First-principles data

[r²SCAN+rVV10, harmonic, at constant volume] CuGe₂As₃ in Cc: C_v (r2SCAN, harmonic, T = 298 K) = 139.2 J/(mol K)
[r²SCAN, harmonic, at constant volume] TiZn₂ON₂ in P2₁: C_v (r2SCAN, harmonic, T = 298 K) = 112.8 J/(mol K)